Calculated properties

1. elemental iron [Fm-3m, cubic]: MEAM (force field) unit cell volume (4 atoms) 45.40 Å³